Computed values

With r2SCAN+U, we obtain for Co3Cs4F10 in P-1 an energy above the ground-state hull of 0.0 meV per atom and a ρ of 4.77 g/cc.
With revTPSS, we obtain for AlB2-type TaB2 in P6/mmm a magnetic moment of 0.00 μB per atom.
Calculations on CaSr2Te3 in Immm (600 K) with r2SCAN+rVV10 yield a lattice thermal conductivity of 3.3 W/(m K), a kL (no isotope scattering) of 3.3 W/(m K), a lattice contribution to the thermal conductivity with 100 nm grains of 2.4 W/(m K), a lattice thermal diffusivity (D_lat) of 2.8 mm²/s, a CV/V of 1.16 MJ/(m³ K) and a specific-heat-weighted anharmonic phonon linewidth in percent of frequency of 3.0.
Calculations on MnMg2AsO6 in P1 with r2SCAN+U yield a TN of 21 K, a MFA critical temperature Tc of 31 K, a Weiss constant θ of -14 K, a magnon band width of 5.0 meV, a maximum magnon velocity of 2.1 km s⁻¹ and a minimum spin-wave velocity of 0.64 km s⁻¹.
Calculations on Zr5Si3(0001)/TiW(111) [bcc (111)] with r2SCAN+rVV10 yield a work of separation of 4.82 J/m2, a shortest film–substrate distance of 2.53 Å and a contact potential difference of -0.43 eV.
With r2SCAN+rVV10, we obtain for YTlLiBr5 in C2/c a Vzz at the Y nucleus of 2.60 ×10²¹ V/m² and an EFG asymmetry parameter η at the Y site of 0.73.
Calculations on L12 Sn3La with derived from the RPA on formation and cohesion (on r2SCAN's orbitals) yield a RPA formation energy of the compound per Sn atom of -0.81 eV.
Calculations on a Na_Cd center in CdCuAgSiTe4 in I-4 with a hydrogen-like model (on r2SCAN+rVV10's band mass) (remark: a hydrogen-like estimate) yield an acceptor CTL w.r.t. VBM of 0.04 eV and an energy separation between the deepest defect level and the nearest band edge of 0.04 eV.